formula	symmetry	theory	plasma energy [eV]	root mean square (RMS) electron velocity on the Fermi surface [×10⁵ m/s]	ρ·λ [×10⁻¹⁶ Ω m²]	plasma frequency along the direction where it is lowest [eV]	ħω_p (max) [eV]	product of bulk resistivity and mean free path (ρ$_{0λ}$) along the optimal axis [×10⁻¹⁶ Ω m²]
intermetallic FeIr	Cm	r2SCAN	3.27	2.75	13.8	1.79	4.67	6.72
intermetallic BaRh$_2$Ga$_3$	Cmcm	r2SCAN	3.30	4.53	21.7	3.24	3.34	21.5
intermetallic TaNb$_6$Pd	I4/mmm	r2SCAN	4.71	4.43	10.6	3.81	5.11	9.02
Y4Ir2In5	P2/m	r2SCAN	3.95	4.97	17.1	3.12	4.92	12.2
intermetallic NbNi$_6$Ga	P$\bar{6}$m2	r2SCAN	2.14	2.07	24.9	1.80	2.71	13.7
intermetallic ZrMn$_2$Ga$_5$	I4/mmm	r2SCAN	3.78	5.17	20.3	2.79	4.19	17.7
Ra3Np2N6	I4/mmm	r2SCAN	1.78	2.02	33.0	0.46	2.15	22.5
intermetallic Rh$_4$IrAl$_5$	P4/mmm	r2SCAN	4.34	6.45	20.3	4.19	4.41	19.0
Cr4CoIr3	I4/mmm	r2SCAN	4.23	2.65	8.10	3.00	4.72	6.55
intermetallic HfZr$_5$In$_4$	P4/mmm	r2SCAN	4.10	4.61	14.3	2.42	4.72	10.9
intermetallic Nb$_3$V$_3$Rh$_2$	Pmm2	r2SCAN	3.55	3.59	14.8	3.37	3.75	13.8
intermetallic SrPd$_2$InGa$_2$	P$\bar{3}$m1	r2SCAN	5.56	9.33	15.5	1.97	6.66	11.1